VRuNiSi3 [Pmm2] by r2SCAN+rVV10 → volume of the conventional unit cell (Z = 1) 84.50 Å³, volume per atom 14.08 Å³